Q: What does DFT (r2SCAN) give for Mn22CoC6 (space group No. 225)?
A: The energy above hull is 99 meV/atom, the cohesive energy is 4.18 eV/atom, the states at Fermi level is 0.52 per eV per atom, the unenhanced Sommerfeld coefficient is 35.4 mJ/(mol K²) and the density is 7.26 g/cm³.

Q: What does PBEsol+DMFT give for Ni3PtSi8 (space group No. 221)?
A: The electronic heat capacity coefficient γ is 5.98 mJ/(mol K²).